First-principles data

At the r2SCAN meta-GGA level, Ni78Hf22 metallic glass (at.%) (remark: a learned potential made the glass; some cells are partly ordered) shows a mass density (ρ) of 11.2 g/cm^3. At the r2SCAN meta-GGA level, YNiIrGe2 (space group P4/nmm) shows a ⟨q_Bader⟩(Y) of 1.78 e, a ⟨q_Bader⟩(Ni) of -0.63 e, a ⟨q_Bader⟩(Ir) of -0.94 e and a ⟨q_Bader⟩(Ge) of -0.10 e. According to r2SCAN+rVV10, GdNbSiN4 (space group Ama2) (remark: the magnetic order is undecided) has a largest site-resolved magnetic moment of 6.90 μ_B, a μ0M of 0.00 T and an energetic preference for ferromagnetism over the lowest-lying alternative ordering of 0.0 meV per magnetic atom. According to SevenNet-0 (machine-learned potential), TiTaRe4 (space group F-43m, no. 216) has a shear modulus (VRH average) of 44.44 GPa, an aggregate Young's modulus Y (VRH) of 127.0 GPa, a C11 of 346.4 GPa, a C12 of 272.8 GPa, a C44 of 50.41 GPa and a VRH Poisson's ratio of 0.429. At the rev-vdW-DF2 level, the (100) surface of TaWN (space group P4/nmm) (9.2 Å film) shows an electronic density of states near the Fermi level (within about 0.2 eV) of 0.526 states/eV per atom. According to HSE06 + SOC, LaInS3 (space group Pnma) has an intrinsic σ/τ at 900 K of 0.00018 ×10¹⁸ per Ω m s. At the r2SCAN+rVV10 level, Tl2HoInI6 (space group R3, no. 146) shows a volume of 44.1 Å³ per atom. At the r2SCAN meta-GGA level, the (31-1) surface of Sr17Cu18ZnP18 (space group C2) (remark: perhaps lowered by a distortion) shows a surface formation energy of 0.94 J m⁻². At the r2SCAN meta-GGA level, ZrNb2B6 (space group P6/mmm, no. 191) shows a G of 219 GPa, a Young's modulus E of 520 GPa, a Poisson's ratio (μ) of 0.19, a calculated density of 6.60 g/cm^3, a hydrostatic bulk modulus of 276 GPa and an A^U of 0.26. According to r2SCAN meta-GGA, Sn7GeO16 (space group Immm) (at 300 K) has a lattice thermal conductivity of 26 W/m-K, an isotope-pure lattice thermal conductivity (LTC) of 27 W/m-K, a κL at 100 nm grain size of 14 W/m-K, a lattice contribution to the thermal diffusivity of 10 mm²/s, an isochoric volumetric heat capacity of 2.60 MJ/(m³ K) and a heat-capacity-weighted anharmonic phonon linewidth as a percentage of frequency of 0.86. At the r2SCAN meta-GGA level, β-MoB shows a spin polarization of the current (negative for minority spin) of 0.00 %, a minimum plasma energy ħω_p over all directions of 6.10 eV, a largest principal plasma frequency of 7.65 eV, a ρ0λ of 7.3 10⁻¹⁶ Ω m², a resistivity–mean free path product along the most favorable axis of 5.7 10⁻¹⁶ Ω m² and a resistivity–mean free path product along the least favorable axis of 9.3 10⁻¹⁶ Ω m². At the HSE06 + SOC level, holes in Zn4B6O13 (space group I-43m) shows an absolute Seebeck coefficient S(T = 900 K) at doping level N = 1e+18 cm⁻³ of 862 μV/K, an absolute Seebeck coefficient S(T = 900 K) at doping level N = 1e+19 cm⁻³ of 664 μV/K, an absolute Seebeck coefficient S(T = 900 K) at doping level N = 1e+20 cm⁻³ of 465 μV/K and an absolute Seebeck coefficient S(T = 900 K) at doping level N = 1e+21 cm⁻³ of 266 μV/K. According to r2SCAN meta-GGA, ZrAg2 (space group Cmcm, no. 63) has a net magnetization of 0.00 Bohr magnetons per atom. At the QSGW with the vertex level, LiBC (space group P63/mmc, no. 194) shows a fundamental gap from vertex-corrected quasiparticle self-consistent GW of 1.87 eV and a minimum direct band gap from QSGW with vertex corrections of 2.19 eV. According to Boltzmann equation in r2SCAN+rVV10, with Mg's mass set to 184, MgPo (space group F-43m, no. 216) (temperature: 300, mass of: Mg, mass: 184.0) has a directionally averaged κL at 300 K from the r2SCAN phonon BTE with one element's mass altered of 4.77 W/m-K, a lattice thermal conductivity along the most conductive direction at 300 K (BTE, r2SCAN, atomic mass of one element changed) of 4.77 W/m-K, a lowest directional κL at 300 K (r2SCAN, phonon BTE, mass of one element altered) of 4.77 W/m-K, a ratio of maximum to minimum directional lattice thermal conductivity at 300 K from the Boltzmann transport equation with r2SCAN and an altered atomic mass for one element of 1.00, an orientationally averaged lattice thermal conductivity κl at 300 K with monoisotopic elements and mass substitution on one species (Peierls–Boltzmann equation, r2SCAN) of 4.93 W/m-K and a mean relative phonon linewidth at 300 K (BTE, r2SCAN, one element's mass changed) of 1.95 %. According to r2SCAN+rVV10, Rb2Si2S5 (space group C2/c) has a Rb 4p electron count per atom (filled states) of 6.0, a VBM-referenced center of mass of the occupied Rb 4p partial DOS of -9.77 eV, a Si 3p electron count per atom (filled states) of 2.2, a S 3p electron count per atom (filled states) of 4.8 and a VBM-referenced center of mass of the occupied S 3p partial DOS of -1.98 eV.